LuNi4Au (F-43m)
functional: r²SCAN
cell volume (24 atoms): 320.7 Å³
volume per atom: 13.36 Å³

CuAgGeS2Te (Cm)
functional: N12
unit-cell volume (Z = 2): 270.2 Å³
volume per atom: 22.51 Å³